Ca2FePt4Ge3 (calcium iron platinum germanide) (P-4m2, no. 115) by DFT-r2SCAN => Fe 3d orbital occupancy per atom 6.6, iron 3d band centre (filled states only, Fermi level at zero) -3.21 eV, Pt 5d orbital occupancy per atom 9.1, platinum 5d band centre (filled states only, Fermi level at zero) -3.97 eV, Ge 4s orbital occupancy per atom 1.5, germanium 4s band centre (filled states only, Fermi level at zero) -9.32 eV
BaRhGa4 (Pmma) by DFT-r2SCAN => Ga 4p orbital occupancy per atom 2.2, gallium 4p band centre (filled states only, Fermi level at zero) -3.18 eV
Ce3PuO7 (cerium plutonium oxide) (Cmcm, no. 63) by r²SCAN+U => Ce 5d orbital occupancy per atom 1.2, cerium 5d band centre (filled states only, Fermi level at zero) -4.46 eV, Ce 4f orbital occupancy per atom 1.0, cerium 4f band centre (filled states only, Fermi level at zero) -1.07 eV, Pu 6d orbital occupancy per atom 1.4, plutonium 6d band centre (filled states only, Fermi level at zero) -4.81 eV
ZnNiPtO4 (zinc nickel platinum oxide) (Imma, no. 74) by r²SCAN+U => O 2p orbital occupancy per atom 5.1, O 2p-band center vs. VBM (occupied states) -4.42 eV
La-Ir-Cu compound La4IrCu3 (Pmm2, no. 25) by DFT-r2SCAN => Cu 3d orbital occupancy per atom 9.7, copper 3d band centre (filled states only, Fermi level at zero) -3.22 eV
Sc-Mg-Bi compound Sc2MgBi (P4/mmm, no. 123) by DFT-r2SCAN => Sc 3d orbital occupancy per atom 2.0, scandium 3d band centre (filled states only, Fermi level at zero) -1.26 eV, Bi 6s orbital occupancy per atom 1.7, bismuth 6s band centre (filled states only, Fermi level at zero) -11.35 eV, Bi 6p orbital occupancy per atom 4.1, bismuth 6p band centre (filled states only, Fermi level at zero) -3.00 eV
Li6Ce2UN6 (lithium cerium uranium nitride) (P-31m, no. 162) by DFT-r2SCAN => Ce 5d orbital occupancy per atom 1.6, cerium 5d band centre (filled states only, Fermi level at zero) -3.46 eV, Ce 4f orbital occupancy per atom 1.0, cerium 4f band centre (filled states only, Fermi level at zero) -1.28 eV, U 6d orbital occupancy per atom 1.9, uranium 6d band centre (filled states only, Fermi level at zero) -3.84 eV
Ca2YGa6 (P6/mmm) by DFT-r2SCAN => Y 4d orbital occupancy per atom 1.9, yttrium 4d band centre (filled states only, Fermi level at zero) -1.93 eV, Ga 4s orbital occupancy per atom 1.0, gallium 4s band centre (filled states only, Fermi level at zero) -6.92 eV, Ga 4p orbital occupancy per atom 2.6, gallium 4p band centre (filled states only, Fermi level at zero) -2.54 eV
Tl2CeNp2Se6 (thallium cerium neptunium selenide) (C2/m, no. 12) by r²SCAN+rVV10 => Tl 6s orbital occupancy per atom 1.9, Tl 6s-band center vs. VBM (occupied states) -4.69 eV, Tl 6p orbital occupancy per atom 0.9, Ce 5d orbital occupancy per atom 1.9, Ce 4f orbital occupancy per atom 1.1, Ce 4f-band center vs. VBM (occupied states) -0.67 eV
C24H20N2O6 (P-1, no. 2) by r²SCAN+rVV10 => C 2p orbital occupancy per atom 2.7, C 2p-band center vs. VBM (occupied states) -5.00 eV, H 1s orbital occupancy per atom 0.6, H 1s-band center vs. VBM (occupied states) -6.18 eV, O 2p orbital occupancy per atom 4.7, O 2p-band center vs. VBM (occupied states) -4.21 eV
Tl3UCl7 (thallium uranium chloride) (P1, no. 1) by r²SCAN+U => Cl 3p orbital occupancy per atom 5.4, Cl 3p-band center vs. VBM (occupied states) -2.20 eV
Gd-Fe-Al compound GdFe4Al8 (I4/mmm, no. 139) by DFT-r2SCAN => Gd 5d orbital occupancy per atom 2.6, gadolinium 5d band centre (filled states only, Fermi level at zero) -2.57 eV, Gd 4f orbital occupancy per atom 7.0, gadolinium 4f band centre (filled states only, Fermi level at zero) -4.89 eV, Fe 3d orbital occupancy per atom 6.9, iron 3d band centre (filled states only, Fermi level at zero) -2.28 eV